DFT results

When In2Cu3Sc2 (No. 166) is calculated with optB88-vdW, the calculated band gap Eg is 0.0 eV.
We ran r²SCAN on a neutral V_{O} center in Sn4O9P2 (No. 14) (4e site (0.46, 0.63, 0.06), under O-rich conditions) and found that its defect formation energy is 4.3 eV.
When free holes in WZnN2 (No. 186) is calculated with r2SCAN with spin–orbit coupling (remark: The undoped crystal's own electrons and holes change the coefficient by 10 μV/K or more up to 10¹⁹ per cm³ at 300 K, up to 10²⁰ at 600 K and up to 10²⁰ at 900 K, and the second set's often at heavier doping and lower temperature too. Those values, of which some even have their sign reversed, hang on the overlap, and on giving electrons and holes the same relaxation time. r2SCAN can close a real gap. HSE06 gives these bands a gap of 0.35 eV), the Seebeck coefficient α for a doping density of 1e+18/cm³ at 900 K is -80 uV/K and the Seebeck coefficient α for a doping density of 1e+19/cm³ at 900 K is -72 uV/K.
When ZnGeF6 (No. 225) (start: r²SCAN, carriers: electrons) is calculated with G0W0@r2SCAN, with spin-orbit coupling where it matters, averaged at 300 K, over all directions, the ⟨me*⟩ (G₀W₀) is 0.48 mₑ.
We ran r²SCAN on Mg5SrP4 (No. 164) and found that its bulk elastic modulus is 62 GPa.
When PbSF (No. 64) is calculated with r2SCAN+rVV10, the EFG tensor eigenvalue Vzz for F is -0.35 ×10²¹ V/m² and the electric field gradient asymmetry η at the fluorine nucleus is 0.08.
When RaAsH (No. 160) is calculated with r2SCAN+D3(BJ) (remark: doubtful), the average high-frequency dielectric constant is 6.020 and the long-wavelength refractive index n∞ averaged over polarisation directions is 2.454.
When S on O's site in Ca2(C2O4)Cl2·2H2O (C2/m) (site 8j at 0.11 0.32 0.99) is calculated with r2SCAN with HSE06 band edges (remark: further charges may be stable), the PL band width W(300 K) for electron capture by the +1 state is 0.75 eV.